Computed values

Q: What does r²SCAN give for B on Mg's site next to Ti on Mg's site in MgO [Fm-3m] (remark: B_Mg–Ti_Mg(-2) has rearranged away from the named sites; the host may rearrange around B_Mg–Ti_Mg(-2); some electrons of B_Mg–Ti_Mg(-2) may be the host's own; B_Mg–Ti_Mg can rearrange into a lower defect)?
A: The transition level above valence band (-1/-2) is 5.01 eV.

Q: What does r²SCAN give for tetragonal BiAl₂S₄ [P4/nnc]?
A: The bulk over shear modulus is 1.20, the longitudinal sound speed is 3.78 km/s, the transverse sound speed is 2.37 km/s, the mean sound speed is 2.61 km/s, the Debye temperature is 267 K and the minimum lattice thermal conductivity is 0.56 W/(m K).

Task: estimate the r²SCAN result for Mg2Hf3Pt3 [P63/mcm].
Answer: interband ε2 (3 eV) 9.1 and interband ε2 (5 eV) 10

Task: estimate the r²SCAN+rVV10 result for orthorhombic LiBaTmTe₃ [Cmcm].
Answer: distance to the next valence band 0.00 eV

Task: estimate the r²SCAN+rVV10 result for monoclinic ZnBeTe₂ [Cm].
Answer: mean phonon frequency (Zn) 147 cm-1, mean phonon frequency (Be) 422 cm-1 and mean phonon frequency (Te) 119 cm-1

Task: estimate the r²SCAN+rVV10 result for cubic CuAlCr₄Te₈ [F4̄3m].
Answer: electron density of states mass 1.5 m_e, effective density of conduction states at 300 K 4.7e+19 per cm³, distance to the next conduction band of its spin 0.07 eV, hole mass 0.71 m_e, hole density of states mass 1.2 m_e and effective density of valence states at 300 K 3.5e+19 per cm³

Task: estimate the GGA-PBEsol result for the (10-10) surface of Fe7GaAl4 [P-3m1] (3.5 Å film).
Answer: work function 4.2 eV

Q: What does r²SCAN+rVV10 give for the (101) face of orthorhombic NaCdSb [Pnma] (terminated by NaSb over Na)?
A: The outer atoms move out from slab middle (Sb) is 0.19 Å and the outer atoms move out from slab middle (Na) is 0.23 Å.